Calculated properties

HSE06 with spin–orbit coupling predicts that ordered Cd₀.₅Zn₀.₅Se (P4̄m2, #115) has a thermopower S (undoped, a direction, 900 K) of -689 μV/K and an undoped c-axis Seebeck coefficient at 900 K of -713 μV/K.